Simulation summary

Q: What does PBEsol give for SrEuSiGe3 [Imm2]?
A: The volume of the conventional unit cell is 274.9 Å³, the number of formula units Z is 2 and the volume per atom is 22.91 Å³.

Task: estimate the r²SCAN result for PtLiCsF₆ [P312, #149].
Answer: volume of the conventional unit cell (9 atoms) 160.0 Å³ and volume per atom 17.78 Å³

Q: What does r²SCAN give for NbGa₄O₈ [C2/m, #12]?
A: The volume of the conventional unit cell (26 atoms) is 298.7 Å³ and the volume per atom is 11.49 Å³.

Q: What does r²SCAN+U give for Al₂FeCu₂LiO₆ [R3̄m, #166]?
A: The volume of the conventional unit cell (hexagonal axes) is 349.9 Å³, the number of atoms in the cell is 36 and the volume per atom is 9.720 Å³.

Q: What does r²SCAN give for NiPdCo₂Pt₄ [Amm2, #38]?
A: The volume of the conventional unit cell (16 atoms) is 222.4 Å³ and the volume per atom is 13.90 Å³.

Q: What does r²SCAN+rVV10 give for Sc₂Sb [P4/nmm, #129]?
A: The volume of the conventional unit cell (Z = 2) is 138.0 Å³ and the volume per atom is 23.00 Å³.

Task: estimate the r²SCAN+rVV10 result for NaOH [I4₁md, #109].
Answer: volume of the conventional unit cell (Z = 4) 111.2 Å³

Task: estimate the PBEsol result for Sr2AgTl [P21/m].
Answer: volume of the conventional unit cell (8 atoms) 262.5 Å³ and volume per atom 32.82 Å³

Task: estimate the r²SCAN+rVV10 result for Ca₂RbCl₅ [Immm, #71].
Answer: volume of the conventional unit cell 423.8 Å³ and number of atoms in the cell 16

Q: What does PBEsol give for Sn₆Co₄Mg [I4̄2m, #121]?
A: The volume of the conventional unit cell is 398.4 Å³ and the number of formula units Z is 2.

Task: estimate the r²SCAN result for ThAl₂YO₅N [Pmc2₁, #26].
Answer: volume of the conventional unit cell 213.4 Å³ and number of formula units Z 2

Task: estimate the SCAN result for PdNb₂Zr₂ [I4/mmm, #139].
Answer: volume of the conventional unit cell 188.7 Å³, number of formula units Z 2 and volume per atom 18.87 Å³